DFT results

With r²SCAN, we obtain for Cu2ZnSnSeS3 (P1) a vibrational entropy (50 K) of 34.4 J/(mol K), a vibrational entropy (100 K) of 95.2 J/(mol K), a vibrational entropy (200 K) of 196.0 J/(mol K), a vibrational entropy (298 K) of 267.2 J/(mol K), a vibrational entropy (600 K) of 400.8 J/(mol K) and a vibrational entropy (1000 K) of 500.8 J/(mol K).

With r²SCAN, we obtain for Ba₂Pd₂Sn (C2/c, #15) an energy above hull of 44 meV/atom, a cohesive energy of 3.83 eV/atom, a states at Fermi level of 0.65 per eV per atom, an unenhanced Sommerfeld coefficient of 7.65 mJ/(mol K²), a density of 7.18 g/cm³ and a formation energy with spin-orbit coupling of -0.716 eV/atom.

Calculations on YZr₂Ti₂ (P4/mbm, #127) with r²SCAN yield an energy above hull of 120 meV/atom, a cohesive energy of 4.85 eV/atom, a states at Fermi level of 1.02 per eV per atom, an unenhanced Sommerfeld coefficient of 12.05 mJ/(mol K²) and a density of 5.33 g/cm³.

With r²SCAN, we obtain for RbHSO₄ (P2₁/c, #14) an isochoric heat capacity (50 K) of 43.4 J/(mol K), an isochoric heat capacity (100 K) of 64.4 J/(mol K), an isochoric heat capacity (200 K) of 88.2 J/(mol K), an isochoric heat capacity (298 K) of 106.4 J/(mol K), an isochoric heat capacity (600 K) of 140.0 J/(mol K) and an isochoric heat capacity (1000 K) of 156.8 J/(mol K).

With PBEsol+DMFT, we obtain for PrCuO₃ (R3̄c, #167) (+2.25% shear strain between [11-20] and [0001]) an electronic heat capacity coefficient γ of 4.080 mJ/(mol K²).

With r2SCAN+rVV10, we obtain for non-crystalline hafnium niobium yttrium oxide (Nb/(Hf+Nb+Y) = 0.31, Y/(Hf+Nb+Y) = 0.18) (remark: a learned potential made the glass) a vibrational entropy at 300 K of 2.41 k_B per atom and a zero-point energy of 68.3 meV/atom.

Calculations on CaCu2Si2 (I4/mmm) with r²SCAN yield a vibrational entropy (50 K) of 9.0 J/(mol K), a vibrational entropy (100 K) of 39.0 J/(mol K), a vibrational entropy (200 K) of 97.0 J/(mol K), a vibrational entropy (298 K) of 140.0 J/(mol K), a vibrational entropy (600 K) of 222.5 J/(mol K) and a vibrational entropy (1000 K) of 285.5 J/(mol K).

Calculations on Ti2V2Ga (C2/m) with r²SCAN yield an energy above hull of 89 meV/atom, a cohesive energy of 4.50 eV/atom, a states at Fermi level of 0.62 per eV per atom, an unenhanced Sommerfeld coefficient of 7.35 mJ/(mol K²) and a density of 5.78 g/cm³.

Calculations on Ca₃PdPt (P2₁/c, #14) with r²SCAN yield an energy above hull of 35 meV/atom, a cohesive energy of 3.94 eV/atom, a states at Fermi level of 0.37 per eV per atom, an unenhanced Sommerfeld coefficient of 4.30 mJ/(mol K²), a density of 5.33 g/cm³ and a formation energy with spin-orbit coupling of -0.704 eV/atom.

With r²SCAN, we obtain for MnPd₄Sb (C2/m, #12) an energy above hull of 48 meV/atom, a cohesive energy of 4.12 eV/atom, a states at Fermi level of 0.38 per eV per atom, an unenhanced Sommerfeld coefficient of 5.34 mJ/(mol K²), a density of 10.5 g/cm³ and a formation energy with spin-orbit coupling of -0.420 eV/atom.

Calculations on V4Pd5 (I4/mmm) with r²SCAN yield an energy above hull of 42 meV/atom, a cohesive energy of 4.59 eV/atom, a states at Fermi level of 0.64 per eV per atom, an unenhanced Sommerfeld coefficient of 13.50 mJ/(mol K²) and a density of 9.40 g/cm³.

With r²SCAN, we obtain for Sc₂Ru₅Si₃ (P4/mbm, #127) an energy above hull of 0.0 meV/atom, a cohesive energy of 6.14 eV/atom, a states at Fermi level of 0.47 per eV per atom, an unenhanced Sommerfeld coefficient of 11.0 mJ/(mol K²) and a density of 7.80 g/cm³.